{"compound": "krieselite (Al2GeO4F2)", "system": "antisite Ge on the Al sublattice (GeAl), optimal growth conditions for forming the defect", "method": "r²SCAN with HSE06 band edges", "energy of formation for net charge +1 with the electron chemical potential at the VBM [eV]": -2.79, "energy of formation for net charge 0 with the electron chemical potential at the VBM [eV]": 2.54, "energy of formation for net charge -1 with the electron chemical potential at the VBM [eV]": 7.63}
{"compound": "MgSnAsP", "space_group": "#24", "system": "interstitial H (H_{i}), optimal growth conditions for forming the defect", "method": "r²SCAN+rVV10 with HSE06 band edges", "energy of formation for net charge +1 with the electron chemical potential at the VBM [eV]": 0.47, "energy of formation for net charge -1 with the electron chemical potential at the VBM [eV]": 2.95}
{"compound": "Nb2O2(Se2O5)(SeO3)2", "space_group": "#7", "system": "O-site N (NO), Wyckoff site 2a, (x, y, z) = (0.18, 0.01, 0.05), atomic chemical potentials minimizing the defect formation energy", "method": "r²SCAN with HSE06 band edges", "energy of formation for net charge +2 with the electron chemical potential at the VBM [eV]": 1.76, "energy of formation for net charge 0 with the electron chemical potential at the VBM [eV]": 4.46, "energy of formation for net charge -1 with the electron chemical potential at the VBM [eV]": 5.55}
{"compound": "Mg6TiO8", "space_group": "#225", "system": "Ti vacancy (VTi), optimal growth conditions for forming the defect", "method": "r²SCAN with HSE06 band edges", "remark": "further charges may be stable", "energy of formation for net charge -3 with the electron chemical potential at the VBM [eV]": 13.32, "energy of formation for net charge -4 with the electron chemical potential at the VBM [eV]": 17.21}